Simulation summary

Formula; Symmetry; Theory; R2SCAN gap with the coupling [eV]
Na9ScMo6O24; R-3; r²SCAN with spin–orbit coupling; 4.60
CdK4O8Pd3; C2/m; r²SCAN with spin–orbit coupling; 0.75
F8Mg2Pd; C2/m; r²SCAN with spin–orbit coupling; 2.38
AlPSe; P21/m; r²SCAN with spin–orbit coupling; 1.03
C15H18O2S; P21; r²SCAN with spin–orbit coupling; 3.48
C19H13N; P-1; r²SCAN with spin–orbit coupling; 2.63
BiBr6NaRb2; P21/c; r²SCAN with spin–orbit coupling; 2.79
Ba2ZnZrTe5; Cmc21; r²SCAN with spin–orbit coupling; 0.16
davemaoite (calcium metasilicate); Pm-3m; r²SCAN with spin–orbit coupling; 4.88
C2H4Cl2; Pnma; r²SCAN with spin–orbit coupling; 5.69
CaF6HgTl2; P-1; r²SCAN with spin–orbit coupling; 3.45
KO4H4F; Pbca; r²SCAN with spin–orbit coupling; 5.24
BaCeP2; R-3m; r²SCAN with spin–orbit coupling; 0.78
KNa2O2PS2; C2; r²SCAN with spin–orbit coupling; 4.03
C10H6N6O3; P-1; r²SCAN with spin–orbit coupling; 2.23
C8H7NO3S; P21/m; r²SCAN with spin–orbit coupling; 3.72
monoclinic calcium acetylide-III; -; r²SCAN with spin–orbit coupling; 2.61
NOSrY; Pbcm; r²SCAN with spin–orbit coupling; 1.68
Nb2O8Rb3Sc; P-3m1; r²SCAN with spin–orbit coupling; 4.46
ordered Rb0.5K1.5AuAs; Pm; r²SCAN with spin–orbit coupling; 1.14
ordered Ba1.5Ca0.5Si; Ibam; r²SCAN with spin–orbit coupling; 0.15
C15H20Cl2N2Ru; P-1; r²SCAN with spin–orbit coupling; 2.50
Sr5PbO6; C2/m; r²SCAN with spin–orbit coupling; 3.13
YNbIr2Sb2; Pmn21; r²SCAN with spin–orbit coupling; 0.69